tetragonal CaZrV<sub>2</sub>O<sub>8</sub> in I-4m2, tetragonal; DFT-r2SCAN (remark: signs depend on the cell's orientation); d15 coefficient 1.1 pC/N; d31 coefficient -0.6 pC/N
tetragonal Hg<sub>3</sub>BeTe<sub>4</sub> in I-42m, tetragonal; r2SCAN+rVV10 and r2SCAN (remark: signs depend on the cell's orientation); d14 coefficient -9.3 pC/N; d36 coefficient 0.0 pC/N
ZnBeSe2 in Pmc21; DFT-r2SCAN (remark: signs depend on the cell's orientation); d15 coefficient 0.6 pC/N; d24 coefficient 0.2 pC/N; d31 coefficient 0.1 pC/N; d32 coefficient 0.2 pC/N; d33 coefficient -0.9 pC/N
Ag2CuPO4 in P1; DFT-r2SCAN (remark: signs depend on the cell's orientation); d31 coefficient -7.0 pC/N; d32 coefficient 6.7 pC/N; d33 coefficient 2.6 pC/N; d34 coefficient 12.3 pC/N; d35 coefficient -2.1 pC/N; d36 coefficient -12.7 pC/N
orthorhombic bismuth orthotantalate (BiTaO<sub>4</sub>) in Pnc2, orthorhombic; DFT-r2SCAN (remark: signs depend on the cell's orientation); d15 coefficient 114 pC/N; d24 coefficient 86.8 pC/N; d31 coefficient -1.8 pC/N; d32 coefficient 6.5 pC/N; d33 coefficient 11.9 pC/N
orthorhombic Ca(VO)<sub>2</sub>(PO<sub>4</sub>)<sub>2</sub> in Fdd2, orthorhombic; r2SCAN+U and HSE06 (remark: signs depend on the cell's orientation); d15 coefficient -5.7 pC/N; d24 coefficient -1.0 pC/N; d31 coefficient -5.1 pC/N; d32 coefficient 1.5 pC/N; d33 coefficient 0.5 pC/N
triclinic GaSe<sub>2</sub> in P1, triclinic; r2SCAN+rVV10 and r2SCAN (remark: signs depend on the cell's orientation); d31 coefficient -0.7 pC/N; d32 coefficient -14.7 pC/N; d33 coefficient -4.1 pC/N; d34 coefficient 0.0 pC/N; d35 coefficient -8.7 pC/N; d36 coefficient -20.8 pC/N
GaAlSb2 in R3m; r2SCAN+rVV10 and r2SCAN (remark: signs depend on the cell's orientation); d15 coefficient 2.5 pC/N; d22 coefficient 1.4 pC/N; d31 coefficient 0.9 pC/N; d33 coefficient -1.8 pC/N
orthorhombic Cd<sub>2</sub>OS in Cmc2<sub>1</sub>, orthorhombic; DFT-r2SCAN (remark: signs depend on the cell's orientation); d15 coefficient 18.1 pC/N; d24 coefficient 19.9 pC/N; d31 coefficient 13.3 pC/N; d32 coefficient 23.2 pC/N; d33 coefficient -47.5 pC/N
ZnBeTe2 in Cm; r2SCAN+rVV10 and r2SCAN (remark: signs depend on the cell's orientation); d31 coefficient -0.5 pC/N; d32 coefficient 0.9 pC/N; d33 coefficient -0.5 pC/N; d35 coefficient 1.4 pC/N
orthorhombic Mg<sub>2</sub>GaPN<sub>4</sub> in Pmn2<sub>1</sub>, orthorhombic; DFT-r2SCAN (remark: signs depend on the cell's orientation); d15 coefficient 5.6 pC/N; d24 coefficient 3.3 pC/N; d31 coefficient 1.6 pC/N; d32 coefficient 3.7 pC/N; d33 coefficient -5.4 pC/N
orthorhombic BaAl<sub>4</sub>S<sub>7</sub> in Pmn2<sub>1</sub>, orthorhombic; DFT-r2SCAN (remark: signs depend on the cell's orientation); d15 coefficient 11.2 pC/N; d24 coefficient 6.0 pC/N; d31 coefficient 2.9 pC/N; d32 coefficient 2.5 pC/N; d33 coefficient -5.8 pC/N